Calculated properties

Q: What does r²SCAN give for potassium gallium iodide (K3GaI6) in Cmc21?
A: The rigidity modulus is 2 GPa and the modulus of elasticity in tension is 6 GPa.

Task: estimate the r²SCAN result for Ti2CN in R-3m.
Answer: bare conduction-electron plasma energy Ep 6.32 eV, lowest unscreened intraband plasma energy over electric-field directions 6.14 eV, first (lowest) plasmon energy 12.21 eV, opaque-surface solar absorptance α_sol 47 %, visible light transmission (VLT) through a 10 nm film 51 % and width of the energy range where the principal components of Re ε differ in sign 0.00 eV

Q: What does r²SCAN give for potassium rhodium neptunium sulfide (KRhNpS3) in Cmcm?
A: The distance between the nearest rhodium and sulfur atoms is 2.32 Å, the distance between the nearest neptunium and sulfur atoms is 2.69 Å and the distance between the nearest potassium and sulfur atoms is 3.30 Å.

Q: What does r²SCAN give for intermetallic V2Fe2Au in P4/mbm?
A: The bare plasma frequency ωpl is 3.17 eV, the RMS Fermi velocity is 2.78 ×10⁵ m/s, the interconnect figure of merit ρλ is 14.9 ×10⁻¹⁶ Ω m², the min. plasma freq. is 2.55 eV, the largest principal value of ωp is 4.13 eV and the ρ × λ (best axis) is 9.12 ×10⁻¹⁶ Ω m².